Calculations on Cu₈Zn₂Ga (C2/m) with r2SCAN meta-GGA yield a lightness in the CIE L*a*b* color space of 88, an a* coordinate in CIELAB color space of 9, a b* coordinate in CIELAB colour space of 22 and a chroma in the CIE L*a*b* colour space of 24.